ZnCd4S2Te3 in R3m was studied in DFT-r2SCAN, where its unit cell volume (hexagonal axes) equals 892.6 Å³, its number of formula units Z equals 3 and its volume per atom equals 29.75 Å³. Within DFT-r2SCAN, hexagonal YH3 in No. 194 is found to have a unit cell volume of 76.88 Å³ and a number of atoms in the cell of 8. Within DFT-PBE, Fe5PtNi4 in Pmmm is found to have a unit cell volume (10 atoms) of 119.2 Å³. rhombohedral ordered Hg0.5Zn0.5Te in No. 160 was studied in DFT-r2SCAN, where its unit cell volume (hexagonal axes, 12 atoms) equals 382.9 Å³. Within DFT-PBEsol, VZn2Ge in P4/mmm is found to have a unit cell volume (Z = 1) of 55.05 Å³. tetragonal Mg2SiTe4 in No. 121 was studied in DFT-PBEsol, where its unit cell volume (14 atoms) equals 470.0 Å³ and its volume per atom equals 33.57 Å³. SnGa4O7 in Pc was studied in MACE-MPA-0+D3(BJ) (machine-learned potential), where its unit cell volume equals 343.6 Å³ and its number of atoms in the cell equals 24. Within DFT-PBE, tetragonal SmScSi in No. 129 is found to have a unit cell volume (Z = 2) of 142.4 Å³.